Simulation summary

r2SCAN+rVV10 predicts that monoclinic Y<sub>5</sub>Te<sub>5</sub>S<sub>2</sub> [C2/m] (remark: metallic, and in good metals electrons carry most of the heat) has a B/G of 2.10, a longitudinal sound velocity of 4.34 km s⁻¹, a shear sound velocity of 2.34 km s⁻¹, a mean sound velocity v<sub>m</sub> of 2.61 km s⁻¹, a Debye temperature (Θ<sub>D</sub>) of 253 K and a minimum phonon thermal conductivity of 0.53 W/mK.
DFT (r2SCAN) predicts that orthorhombic Li<sub>2</sub>ZrWN<sub>4</sub> [Pmn2<sub>1</sub>] has an energy separation ΔE to the next valence band of 0.00 eV.
DFT (r2SCAN) gives Heusler Co<sub>2</sub>TiAl [Fm-3m] a calculated energy band gap of 0.00 eV.
r2SCAN+U+rVV10 predicts that trigonal TlCrGeCl<sub>6</sub> [P312] has a net spin moment of 0.00 μB/atom.
r2SCAN+rVV10 gives AmSe [Fm-3m] an americium site moment of 6.47 μ_B and a selenium site moment of -0.08 μ_B.
r2SCAN+U gives monoclinic Mn<sub>2</sub>VSbO<sub>6</sub> [P2<sub>1</sub>/c] a V/N of 10.8 Å^3/atom.
DFT (r2SCAN) predicts that tetragonal Cu<sub>2</sub>InBSe<sub>4</sub> [I-4] has an E above hull of 51 meV per atom, a cohesion energy of 3.66 eV per atom and a density of 5.73 g/cc.
r2SCAN+rVV10 shifted to the HSE06 gap gives orthorhombic RbTmZnTe<sub>3</sub> [Cmcm] a n (E ∥ a, λ = 589 nm) of 2.93, a refractive index n along [010] at λ = 589 nm of 2.63 and a n<sub>c</sub>(589 nm) of 2.87.
DFT (r2SCAN) predicts that monoclinic CsRbCN<sub>2</sub> [Cm] has an average net Bader charge per Cs atom of 0.82 e, an average net Bader charge per Rb atom of 0.85 e, an average net Bader charge per C atom of 1.56 e and an average net Bader charge per N atom of -1.62 e.
r2SCAN with HSE06 band edges gives a missing Dy atom in monoclinic Dy<sub>2</sub>O<sub>3</sub> [C2/m] (site 4i at 0.19 0 0.14) an E<sub>ZPL</sub> (electron capture, initial charge -2) of 3.85 eV, an E<sub>rel</sub> (e⁻ capture at q = -2) of 1.33 eV, an average vibrational quantum for electron capture by a centre of charge -2 of 48 meV, a lower limit on the Huang–Rhys factor for electron capture by a center of charge -2 of 27.8, a classical energy barrier to non-radiative electron capture by the defect in charge state -2 of 1.20 eV and a PL band maximum ħω_max for radiative capture of a CBM electron in charge state -2 of 2.52 eV.
hybrid DFT (HSE06) gives SiGe4 [R-3m] (at 3 GPa) a cell length a of 3.932 Å, a lattice parameter c of 48.12 Å, a density of 4.927 g/cc, a mean nearest-neighbor separation of 2.400 Å, a d<sub>min</sub>(Si–first shell) of 2.380 Å and a longest Si bond length in the first coordination shell of 2.380 Å.
r2SCAN+U+rVV10 gives CoH2Br2 [C2/m] a H quadrupolar coupling magnitude of 0.225 MHz, a highest ν<sub>NQR</sub>(H) of 0.169 MHz, a V<sub>zz</sub>(Br) of -3.70 ×10²¹ V/m², an EFG asymmetry parameter η at the Br site of 0.02, a Br quadrupolar coupling magnitude of 27.6 MHz and a highest ν<sub>NQR</sub>(Br) of 13.8 MHz.
DFT (r2SCAN) gives orthorhombic CaY<sub>2</sub>Zn<sub>4</sub>Si<sub>4</sub> [Immm] a V<sub>zz</sub>(Ca) of -0.77 ×10²¹ V/m², an EFG asymmetry parameter η at the Ca site of 0.20, a Ca quadrupolar coupling magnitude of 0.762 MHz, a highest ν<sub>NQR</sub>(Ca) of 0.163 MHz, a V<sub>zz</sub>(Y) of -2.23 ×10²¹ V/m² and an EFG asymmetry parameter η at the Y site of 0.65.
MEAM (force field) gives Fe2CoMn3 [P2/m] a V/N of 11.9 Å^3/atom.
r2SCAN+rVV10 gives rhombohedral RbIn<sub>2</sub>AcBr<sub>6</sub> [R3] a d<sub>NN</sub>(Ac–Br) of 3.03 Å, a d<sub>NN</sub>(In–Br) of 3.12 Å and a d<sub>NN</sub>(Rb–Br) of 3.32 Å.
HSE06 with spin–orbit coupling gives hole carriers in orthorhombic BaSbO(BO<sub>3</sub>) [Pnma] a maximum PF/τ at 300 K of 30 ×10¹⁰ W/(m K² s), a maximum PF/τ at 600 K of 42 ×10¹⁰ W/(m K² s) and a maximum PF/τ at 900 K of 47 ×10¹⁰ W/(m K² s).
GAM gives rhombohedral Rb<sub>2</sub>AuBr [R-3m] (remark: without LO-TO splitting) a maximum zone-center phonon frequency (no LO-TO splitting) of 85 cm-1.
rVV10 gives O1-NiO2 [P-3m1] (remark: doubtful) a lattice parameter c of 4.282 Å.
r2SCAN+rVV10 gives Cs2Pb2PaS6 [C2/m] an interband contribution to ε<sub>2</sub> at 3 eV of 4.1 and an interband contribution to ε<sub>2</sub> at 5 eV of 11.
PET-OMAD-S (machine-learned potential) gives hexagonal CaAl<sub>2</sub>Si<sub>2</sub> [P6<sub>3</sub>/mmc] a softest optical mode frequency at q = 0 (negative if unstable) of 73.98 cm-1.
DFT (r2SCAN) gives the 193Ir Mössbauer effect in tetragonal Hf<sub>2</sub>Ir<sub>2</sub>Au [P4/mbm] an isomer shift (IS) at the Ir site relative to Ir metal of 1.46 mm/s.
r2SCAN+rVV10 predicts that monoclinic Mg<sub>3</sub>BiSb [P2<sub>1</sub>/m] has a single-crystal elastic constant C46 of 0.4 GPa.
r2SCAN+rVV10 shifted to the HSE06 gap gives triclinic C<sub>22</sub>H<sub>32</sub>NiO<sub>4</sub>P<sub>2</sub>S<sub>4</sub> [P-1] a direct-transition absorption onset at α = 1 × 10⁴ cm⁻¹ of 4.59 eV, a calculated excess of the optical onset over the energy gap of 1.04 eV, a direct-transition absorption onset at α = 10 × 10⁴ cm⁻¹ of 4.86 eV, a coefficient of direct absorption for 589 nm light of 0.00 per μm and an ideal solar cell efficiency for a 0.5 μm thick absorber with direct absorption only of 0.0 %.
r2SCAN+rVV10 with HSE06 band edges gives substitutional P on the Si site in hexagonal La<sub>3</sub>CuSiSe<sub>7</sub> [P6<sub>3</sub>] (in the growth that favours it most) (remark: further charges may be stable) a defect formation energy with E<sub>F</sub> halfway between the VBM and CBM of 0.42 eV.
HSE12s gives B3 BeTe a calculated direct gap E<sub>g</sub>,dir of 4.498 eV. Experimentally, it has a smallest direct gap of 4.1 eV (298 K).
r2SCAN+U+rVV10 gives tetragonal Cs<sub>2</sub>CrCl<sub>2</sub>F<sub>4</sub> [I4/mmm] a calculated minimum vertical gap between the valence and conduction bands of 0.98 eV.
DFT (r2SCAN) predicts that orthorhombic CaAg<sub>5</sub>In<sub>2</sub> [Immm] has a ρλ product along the least favorable axis of 14.2 ×10⁻¹⁶ Ω m².
DFT (r2SCAN) gives tetragonal CaCuP [I4<sub>1</sub>md] a DOS at the Fermi level of 0.26 per eV per atom.
PBEsol+DMFT gives neutral antisite C on the N sublattice in tetragonal CsNiC<sub>2</sub>N<sub>2</sub>Br [I4/mmm] (28-atom cell) a maximum PM-phase persistent d-shell moment of 1.770 μ_B and a largest instantaneous d-electron local moment of 1.848 μ_B.
DFT (r2SCAN) predicts that CoPtO<sub>2</sub> delafossite has a V/N of 10.2 Å^3/atom.
PET-OMat-S (machine-learned potential) predicts that Sn4BiAs2 [P1] has a bulk modulus K of 30 GPa.
DFT (r2SCAN) gives monoclinic Na<sub>2</sub>Cr<sub>2</sub>NpS<sub>6</sub> [C2/m] a single-crystal elastic constant C46 of 6.0 GPa.